{"formula": "CuHgSeBr", "sg": "Pmma", "xc": "r2SCAN+rVV10", "electrons per atom (filled shells, Cu 3d)": 9.8, "band centre from the valence band top (filled shells, Cu 3d) [eV]": -1.42, "electrons per atom (filled shells, Hg 5d)": 9.9, "band centre from the valence band top (filled shells, Hg 5d) [eV]": -7.16, "electrons per atom (filled shells, Se 4p)": 4.8, "band centre from the valence band top (filled shells, Se 4p) [eV]": -3.65}
{"formula": "Ag8MnSe6", "sg": "Pmn2_1", "xc": "r²SCAN", "states at the Fermi level [per eV per atom]": 0.14}
{"formula": "RbBiSnS3", "sg": "P21/m", "xc": "r2SCAN+rVV10", "mean electron effective mass [m_e]": 0.42}
{"formula": "β-Ga2O3", "case": "substitutional germanium impurity at the gallium site complexed with a substitutional nitrogen impurity at the oxygen site", "xc": "PBE0", "remark": "the host may rearrange around Ge_Ga–N_O(+3)", "binding energy (positive if they attract) (Ge_Ga(+1) + N_O(+2) → Ge_Ga–N_O(+3)) [eV]": -0.89}
{"formula": "ZnGa4As4S", "sg": "R3m", "xc": "r²SCAN", "hole mass (in the ab plane) [m_e]": 0.38, "hole mass (along c) [m_e]": 9.2}
{"formula": "NdTbCu2O2Se2", "sg": "P4mm", "xc": "r²SCAN", "remark": "4f levels left out", "calculated least direct gap [eV]": 1.75}
{"formula": "NbCoIrZn", "sg": "F-43m", "xc": "r²SCAN", "formation energy [eV/atom]": -0.4}
{"formula": "Ti2NbB4", "sg": "Immm", "xc": "r²SCAN", "bulk modulus [GPa]": 250}
{"formula": "FeW3(PO4)6", "sg": "P1", "xc": "r2SCAN+U", "elastic constant (C44) [GPa]": 56.4, "elastic constant (C55) [GPa]": 51.4, "elastic constant (C66) [GPa]": 49.2, "elastic constant (C14) [GPa]": -14.7, "elastic constant (C15) [GPa]": 10.3, "elastic constant (C16) [GPa]": -1.8}
{"formula": "Mo2CoNi", "sg": "Pmm2", "xc": "r²SCAN", "mean spins within spheres (Co) [μB]": 1.27}
{"formula": "Sr2CuO2Br2", "sg": "I4/mmm", "case": "at 300 kelvin", "xc": "r2SCAN+rVV10", "frequency below which heat is carried (50%) [cm-1]": 68, "frequency below which heat is carried (90%) [cm-1]": 213}
{"formula": "CaMg6ZnO8", "sg": "P4/mmm", "xc": "r2SCAN shifted to the HSE06 gap", "onset of direct absorption at 1 per μm [eV]": 5.57, "calculated onset above band gap [eV]": 0.77, "onset of direct absorption at 10 per μm [eV]": 6.22, "direct absorption at 589 nm [per μm]": 0.00, "efficiency of an ideal solar cell 0.5 μm thick by direct absorption [%]": 0.0}
{"formula": "Cr2AlInSe6", "sg": "Cm", "case": "ISPIN = 1", "xc": "r2SCAN+rVV10", "energy relative to the ferromagnetic start [meV per Cr atom]": 2154}
{"formula": "ZrMnAu4", "sg": "P4/mmm", "xc": "r²SCAN", "reflectance (450 nm) [%]": 48, "reflectance (550 nm) [%]": 47, "reflectance (633 nm) [%]": 48, "reflectance (650 nm) [%]": 48}
{"formula": "CrPSe2S2", "sg": "C2/m", "xc": "r2SCAN+rVV10", "elastic constant (C11) [GPa]": 109, "elastic constant (C12) [GPa]": 33.0, "elastic constant (C13) [GPa]": 8.8, "elastic constant (C22) [GPa]": 74.6, "elastic constant (C23) [GPa]": 12.3, "elastic constant (C33) [GPa]": 31.6}
{"formula": "MoWO6", "sg": "P4mm", "xc": "GGA-PBEsol", "volume [Å³/atom]": 14}